When CaZn2SSe2 (I-4m2, tetragonal) is calculated with DFT (PBEsol), the hole mass (harmonic mean over directions) is 0.907 m_e.
We ran DFT (PBEsol) on BiSc3O6 (R-3, rhombohedral) (remark: doubtful) and found that its hole mass (harmonic mean over directions) is 2.507 m_e.
When RbAlSiO4 (I-4, tetragonal) is calculated with SCAN+rVV10 (remark: doubtful), the hole mass (harmonic mean over directions) is 1.936 m_e.
We ran r2SCAN meta-GGA on Fr2CuAgTiS4 (C222, orthorhombic) and found that its hole mass (harmonic mean over directions) is 1.002 m_e.
We ran r2SCAN+rVV10 on C28H22O2S4 (P21/c, monoclinic) (pressurized to 0.5 GPa) and found that its hole mass (harmonic mean over directions) is 1.401 m_e.
We ran WC on RbCl2F (P4/mmm, tetragonal) (remark: doubtful) and found that its hole mass (harmonic mean over directions) is 2.314 m_e.
When Ba3CaSbTe2Cl (Immm, orthorhombic) is calculated with r2SCAN+D4, the hole mass (harmonic mean over directions) is 0.405 m_e.
When Li2YScI8 (C2/m) is calculated with TASK (remark: doubtful), the hole mass (harmonic mean over directions) is 1.224 m_e.
We ran optB88-vdW on r-boron nitride (R3m, rhombohedral) and found that its hole mass (harmonic mean over directions) is 0.944 m_e.
We ran r2SCAN meta-GGA on lead hafnium oxide (P63/mmc, hexagonal) (remark: doubtful) and found that its hole mass (harmonic mean over directions) is 0.661 m_e.
We ran DFT (PBEsol) on LaScAg2Cd2As4 (P3m1, trigonal) and found that its hole mass (harmonic mean over directions) is 0.103 m_e.
When La2WO6 (Pmn21) (-2.25% biaxial strain in the (001) plane, other dimensions held) is calculated with HISS (remark: doubtful), the hole mass (harmonic mean over directions) is 2.288 m_e.
We ran rev-vdW-DF2 on BNH5Br (Cmc21) (remark: doubtful) and found that its hole mass (harmonic mean over directions) is 1.457 m_e.
When Y3GaO6 (Cmc21, orthorhombic) (pressurized to 10 GPa) is calculated with HLE17 (remark: doubtful), the hole mass (harmonic mean over directions) is 2.110 m_e.
We ran PBEsol+SOC on La2CoAlO6 (R-3) and found that its hole mass (harmonic mean over directions) is 3.402 m_e.
When Sr2AuP (R3m) is calculated with r2SCAN+D4, the hole mass (harmonic mean over directions) is 1.637 m_e.
When In2BiSbS6 (Pmn21, orthorhombic) is calculated with DFT (PBEsol), the hole mass (harmonic mean over directions) is 0.941 m_e, the shear modulus (Hill average) is 16.98 GPa, the Young's modulus (Hill average) is 44.08 GPa, the highest zone-centre vibration of the computed cell is 311.0 cm⁻¹, the energy of mixing from InSbS3 and InBiS3 in the Pnma structure is 2.001 meV/atom and the Poisson's ratio (Hill average) is 0.298.
When CsLiZnSe2 (I-4m2, tetragonal) is calculated with r2SCAN+D3(BJ), the hole mass (harmonic mean over directions) is 0.624 m_e.
When CsRb2KI4 (Cmmm, orthorhombic) is calculated with EV93, the hole mass (harmonic mean over directions) is 1.394 m_e.
We ran r2SCAN+D3(BJ) on C14H14Cl2HgN2O (P-1, triclinic) (remark: doubtful) and found that its hole mass (harmonic mean over directions) is 2.671 m_e.
When C12H14Cl4N4O2Pt (P-1) (at 4.5 GPa) is calculated with DFT-LDA (remark: doubtful), the hole mass (harmonic mean over directions) is 3.972 m_e.
When Pb4SrTe5 (R-3m, rhombohedral) is calculated with DFT (PBEsol), the hole mass (harmonic mean over directions) is 0.166 m_e.
We ran DFT (PBEsol) on Ca3S2Se (Immm, orthorhombic) and found that its hole mass (harmonic mean over directions) is 0.468 m_e, its shear modulus (Hill average) is 39.15 GPa, its Young's modulus (Hill average) is 95.88 GPa, its Poisson's ratio (Hill average) is 0.225 and its longitudinal speed of sound in a polycrystal is 5.946 km/s.
We ran DFT (PBEsol) on CdZn3Sn2O8 (R-3m) (remark: doubtful: the gap is so narrow that the bands may be inverted) and found that its hole mass (harmonic mean over directions) is 1.509 m_e.